Calculated properties

## Y3Mg3Pt2Au (P-62m)
r²SCAN results
field gradient Vzz (Y): 3.71 ×10²¹ V/m²
field gradient's asymmetry (Y): 0.41
field gradient Vzz (Mg): -0.41 ×10²¹ V/m²
field gradient's asymmetry (Mg): 0.57
quadrupole coupling size (Mg): 1.99 MHz
highest NQR line (Mg): 0.565 MHz